Q: What does r2SCAN+rVV10 shifted to the HSE06 gap give for Ir(SO4)2 (C2/m)?
A: The nb(589 nm) is 1.74, the RI (589 nm, ⊥ bc plane) is 2.20 and the n (E ∥ c, λ = 589 nm) is 2.76.